Calculated properties

PdAg₂ (space group No. 12) was studied in DFT-r2SCAN, where its shear elastic modulus equals 39.7 GPa, its modulus of elasticity in tension equals 108 GPa, its Poisson ratio equals 0.36, its density ρ equals 10.9 g/cm^3, its bulk modulus (K) equals 127 GPa and its elastic anisotropy (universal index) equals 1.3.

Sn₅Bi (space group No. 191) was studied in DFT-r2SCAN, where its shear elastic modulus equals 27.2 GPa, its modulus of elasticity in tension equals 69.4 GPa, its Poisson ratio equals 0.28, its density ρ equals 7.72 g/cm^3, its bulk modulus (K) equals 51.8 GPa and its elastic anisotropy (universal index) equals 1.4.

Within r2SCAN+rVV10, Sb₂Te₂Se(0001) [R3̄m]/Sr₂NI(0001) [R3̄m] is found to have a separation work of 0.177 J/m², a shortest interfacial contact distance of 4.05 Å and an interfacial dipole of 0.0889 eV.

Within DFT-r2SCAN, Hf₂MnAl (space group No. 123) is found to have a volume per atom of 17 Å³ per atom.

Within r2SCAN+U, SrCr₂O₄ (space group No. 11) is found to have a stiffness coefficient c11 of 293 GPa, a stiffness coefficient c12 of 64.2 GPa, a stiffness coefficient c13 of 87.9 GPa, a stiffness coefficient c22 of 323 GPa, a stiffness coefficient c23 of 83.2 GPa and a stiffness coefficient c33 of 256 GPa.

Within DFT-r2SCAN, LaNiGeSi (space group No. 63) is found to have a ⟨ε2^inter⟩ (800–2500 nm) of 21.

Ti₇Sn₃O₂₀ (space group No. 65) was studied in DFT-r2SCAN, where its conduction-band effective mass equals 1.20 m_0.

Within optB86b-vdW, BiInS₂ (space group No. 166) is found to have an E_form of -0.4 eV per atom.

Within DFT-r2SCAN, ZnSn₃Nb₂O₉ (space group No. 8) is found to have an E_form of -2.1 eV per atom.

Ac₃O₄I (space group No. 123) (300 K) was studied in DFT-r2SCAN, where its lattice contribution to the thermal conductivity along a within one grain of size 100 nm equals 4.3 W/(m K), its b-axis lattice thermal conductivity of a single 100 nm grain equals 4.3 W/(m K) and its lattice thermal conductivity along the c axis within a single 100 nm grain equals 0.51 W/(m K).

Within r2SCAN with HSE06 band edges, selenium-site nitrogen (N_Se) in zinc gallium selenide (ZnGa₂Se₄) (space group No. 111) (remark: further charges may be stable) is found to have a FWHM at 300 K of the luminescence from electron capture by a centre of charge 0 of 0.36 eV.

Within DFT-r2SCAN, Ca₂Au₃Sb (space group No. 25) is found to have a volume per atom of 23 Å³ per atom.

Sr3Cu4Zn2 (space group C2/m) was studied in DFT-r2SCAN, where its electric field gradient Vzz at Zn equals 6.43 ×10²¹ V/m², its asymmetry parameter of the electric field gradient at Zn equals 0.39, its abs(CQ) for Zn equals 19.0 MHz and its highest Zn NQR frequency equals 5.53 MHz.

Bi₂GeS₄ (space group No. 62) was studied in r2SCAN+rVV10 (remark: without LO-TO splitting), where its highest phonon wavenumber at q = 0 (without LO–TO splitting) equals 315 cm^-1.

CoNi₆Zn (space group No. 123) was studied in DFT-r2SCAN, where its magnetisation μ0M equals 0.78 T and its spin polarization at the Fermi level equals -56 %.

Sr₂LaNpO₆ (space group No. 14) was studied in r2SCAN+U, where its average Bader volume of Sr equals 17.3 Å³, its average Bader volume of La equals 18.6 Å³, its average Bader volume of Np equals 15.1 Å³ and its average Bader volume of O equals 15.7 Å³.

Hf₃Ni₃PdAs₄ (space group No. 6) was studied in DFT-r2SCAN, where its Fermi-level density of states equals 0.096 per eV per atom.

Ba₃Cu₂Ga₂ (space group No. 12) was studied in DFT-r2SCAN, where its distance between nearest gallium atoms equals 2.48 Å, its nearest-neighbour bond length d(Cu–Ga) equals 2.49 Å and its nearest-neighbour bond length d(Ba–Cu) equals 3.16 Å.

γ-molybdenum monocarbide (space group No. 187) was studied in SCAN, where its D(E) averaged from about 0.2 eV below to about 0.2 eV above EF equals 0.196 states/eV per atom and its avg. Fermi velocity vF equals 5.829 10⁵ m/s.

Within r2SCAN+rVV10, the (001) facet of CdSnSbP (space group No. 24) is found to have a surface energy σ of 0.6 J/m².

Within DFT-r2SCAN, Ti3WGa2 (space group P4/mmm) is found to have an electric field gradient Vzz at W of 14.9 ×10²¹ V/m², an asymmetry parameter of the electric field gradient at W of 0.00, an electric field gradient Vzz at Ga of -2.77 ×10²¹ V/m², an asymmetry parameter of the electric field gradient at Ga of 0.00, an abs(CQ) for Ga of 11.4 MHz and a highest Ga NQR frequency of 5.72 MHz.

SrZn₂In₂ (space group No. 139) was studied in DFT-r2SCAN, where its volume per atom equals 24 Å³ per atom.

Within DFT-HSE06, TlCdZrF₇ (space group No. 63) is found to have a calculated electronic band gap of 6.4 eV.

K₃Cr₁₁S₁₈ (space group No. 12) was studied in r2SCAN and PBEsol+U, where its high-frequency dielectric constant equals 9.53, its ionic dielectric constant equals 4.51, its refractive index n equals 3.09, its birefringence magnitude equals 0.426, its normal-incidence reflectance below the band gap equals 0.261 and its electronic polarizability equals 107 Å³ per formula unit.